DFT results

According to r2SCAN meta-GGA, Ta$_2$Mo$_2$GeSi in No. 99 has a unit cell volume of 95.35 Å³ and a number of formula units Z of 1.
At the r²SCAN+SOC level, Nb$_7$Ru in No. 229 shows a unit cell volume (16 atoms) of 276.2 Å³.